compound  space group  functional  result
MoGa4  Im-3m  DFT-r2SCAN  orbital-resolved DOS at EF for Mo 4d (eV⁻¹ per Mo atom) 0.11; orbital-resolved DOS at EF for Ga 4s (eV⁻¹ per Ga atom) 0.001; orbital-resolved DOS at EF for Ga 4p (eV⁻¹ per Ga atom) 0.023
Ba3ZrNb5O12  P4/nmm  DFT-r2SCAN  orbital-resolved DOS at EF for Ba 5d (eV⁻¹ per Ba atom) 0.021; orbital-resolved DOS at EF for Zr 4d (eV⁻¹ per Zr atom) 0.22; orbital-resolved DOS at EF for Nb 4d (eV⁻¹ per Nb atom) 0.40; orbital-resolved DOS at EF for O 2p (eV⁻¹ per O atom) 0.021
La3Mg4Pd4  Immm  DFT-r2SCAN  orbital-resolved DOS at EF for La 5d (eV⁻¹ per La atom) 1.04; orbital-resolved DOS at EF for La 4f (eV⁻¹ per La atom) 0.10; orbital-resolved DOS at EF for Pd 4d (eV⁻¹ per Pd atom) 0.11
K3Ce3HgSe8  C2/m  r²SCAN+rVV10  orbital-resolved DOS at EF for Ce 5d (eV⁻¹ per Ce atom) 0.003; orbital-resolved DOS at EF for Ce 4f (eV⁻¹ per Ce atom) 3.69; orbital-resolved DOS at EF for Hg 5d (eV⁻¹ per Hg atom) 0.001; orbital-resolved DOS at EF for Se 4p (eV⁻¹ per Se atom) 0.005
LaCoAl  P2_1/c  DFT-r2SCAN  orbital-resolved DOS at EF for La 5d (eV⁻¹ per La atom) 0.41; orbital-resolved DOS at EF for La 4f (eV⁻¹ per La atom) 0.079; orbital-resolved DOS at EF for Co 3d (eV⁻¹ per Co atom) 0.58; orbital-resolved DOS at EF for Al 3p (eV⁻¹ per Al atom) 0.52
Ti5Pd9P7  Amm2  DFT-r2SCAN  orbital-resolved DOS at EF for Ti 3d (eV⁻¹ per Ti atom) 1.01; orbital-resolved DOS at EF for Pd 4d (eV⁻¹ per Pd atom) 0.24; orbital-resolved DOS at EF for P 3p (eV⁻¹ per P atom) 0.15
Ir3Te4Se2  C2/m  DFT-r2SCAN  orbital-resolved DOS at EF for Ir 5d (eV⁻¹ per Ir atom) 0.19; orbital-resolved DOS at EF for Te 5s (eV⁻¹ per Te atom) 0.021; orbital-resolved DOS at EF for Te 5p (eV⁻¹ per Te atom) 0.18; orbital-resolved DOS at EF for Se 4p (eV⁻¹ per Se atom) 0.14
Hg4Te2SeS  I-42m  r²SCAN+rVV10  orbital-resolved DOS at EF for Hg 5d (eV⁻¹ per Hg atom) 0.002; orbital-resolved DOS at EF for Te 5s (eV⁻¹ per Te atom) 0.00; orbital-resolved DOS at EF for Te 5p (eV⁻¹ per Te atom) 0.016; orbital-resolved DOS at EF for Se 4p (eV⁻¹ per Se atom) 0.009; orbital-resolved DOS at EF for S 3p (eV⁻¹ per S atom) 0.009
Ni10Ga6B  P-31m  DFT-r2SCAN  orbital-resolved DOS at EF for Ni 3d (eV⁻¹ per Ni atom) 0.43; orbital-resolved DOS at EF for Ga 4s (eV⁻¹ per Ga atom) 0.035; orbital-resolved DOS at EF for Ga 4p (eV⁻¹ per Ga atom) 0.24; orbital-resolved DOS at EF for B 2p (eV⁻¹ per B atom) 0.18
ScZnSb2  Cm  DFT-r2SCAN  orbital-resolved DOS at EF for Sc 3d (eV⁻¹ per Sc atom) 0.51; orbital-resolved DOS at EF for Zn 3d (eV⁻¹ per Zn atom) 0.013; orbital-resolved DOS at EF for Sb 5s (eV⁻¹ per Sb atom) 0.017; orbital-resolved DOS at EF for Sb 5p (eV⁻¹ per Sb atom) 0.44
LuRh4B4  I4_1/acd  DFT-r2SCAN  orbital-resolved DOS at EF for Lu 5d (eV⁻¹ per Lu atom) 0.40; orbital-resolved DOS at EF for Lu 4f (eV⁻¹ per Lu atom) 0.003; orbital-resolved DOS at EF for Rh 4d (eV⁻¹ per Rh atom) 0.71; orbital-resolved DOS at EF for B 2p (eV⁻¹ per B atom) 0.29
Ti6VBi  Amm2  DFT-r2SCAN  orbital-resolved DOS at EF for Ti 3d (eV⁻¹ per Ti atom) 0.64; orbital-resolved DOS at EF for V 3d (eV⁻¹ per V atom) 0.55; orbital-resolved DOS at EF for Bi 6s (eV⁻¹ per Bi atom) 0.013; orbital-resolved DOS at EF for Bi 6p (eV⁻¹ per Bi atom) 0.053
BaIrInSn  R3m  DFT-r2SCAN  orbital-resolved DOS at EF for Ba 5d (eV⁻¹ per Ba atom) 0.51; orbital-resolved DOS at EF for Ir 5d (eV⁻¹ per Ir atom) 0.64; orbital-resolved DOS at EF for In 5s (eV⁻¹ per In atom) 0.036; orbital-resolved DOS at EF for In 5p (eV⁻¹ per In atom) 0.46; orbital-resolved DOS at EF for Sn 5s (eV⁻¹ per Sn atom) 0.044; orbital-resolved DOS at EF for Sn 5p (eV⁻¹ per Sn atom) 0.45
La2Ni15Al2  R-3m  DFT-r2SCAN  orbital-resolved DOS at EF for La 5d (eV⁻¹ per La atom) 0.38; orbital-resolved DOS at EF for La 4f (eV⁻¹ per La atom) 0.054; orbital-resolved DOS at EF for Ni 3d (eV⁻¹ per Ni atom) 0.88; orbital-resolved DOS at EF for Al 3p (eV⁻¹ per Al atom) 0.28
4Hb-tantalum diselenide  P6_3/mmc  r²SCAN+rVV10  orbital-resolved DOS at EF for Ta 5d (eV⁻¹ per Ta atom) 0.98; orbital-resolved DOS at EF for Se 4p (eV⁻¹ per Se atom) 0.15
PuOsB4  Cmmm  DFT-r2SCAN  orbital-resolved DOS at EF for Pu 6d (eV⁻¹ per Pu atom) 0.094; orbital-resolved DOS at EF for Pu 5f (eV⁻¹ per Pu atom) 1.39; orbital-resolved DOS at EF for Os 5d (eV⁻¹ per Os atom) 0.24; orbital-resolved DOS at EF for B 2p (eV⁻¹ per B atom) 0.052